First-principles data

Within HSE06, Ga2Si2O7 (C2/m, monoclinic) is found to have a computed min. direct gap of 5.74 eV, a crystal density of 4.47 g/cm³ and a formation energy ΔE_cp relative to the most competing phases of 75 meV/atom.
D022 NbAl3 (I4/mmm, tetragonal) was studied in PET-OMAD-S (machine-learned potential), where its cell volume per atom equals 15.7 Å³ per atom.